[r2SCAN+rVV10 with HSE06 band edges] Cd(CH₄N₂S)₂(SCN)₂·2H₂O (P1̄), N vacancy defect (VN), Wyckoff position 2i (0.31, 0.15, 0.08): zero-phonon line (ZPL) for hole capture at q = 0 = 2.41 eV, relaxation energy E_rel (hole capture, initial charge 0) = 0.87 eV, mean phonon energy E_ph for capture of a hole by the 0 charge state = 98 meV, classical barrier for nonradiative hole capture in charge state 0 = 0.67 eV, emission peak energy for radiative hole capture in charge state 0 = 1.53 eV, PL FWHM (300 K, hole capture, initial charge 0) = 0.71 eV
[r2SCAN] RuP₂O₇ (P1̄), at 600 kelvin: cutoff frequency for 50% of the phonon heat transport = 64 cm⁻¹, cutoff frequency for 90% of the phonon heat transport = 210 cm⁻¹
[r2SCAN] NaMg3Al6Si6O18(BO3)3(OH)4 (R3m) (remark: signs depend on the cell's orientation): piezoelectric charge constant (d15) = -4.4 pC/N, piezoelectric charge constant (d22) = 0.2 pC/N, piezoelectric charge constant (d31) = -0.4 pC/N, piezoelectric charge constant (d33) = -1.5 pC/N
[r2SCAN+rVV10] PtAuCl4 (P-1): effective mass of electrons at an angle of 14° to the crystallographic c axis = 0.84 m0, electron mass 3° off the [11̄0] direction = 9.7 m0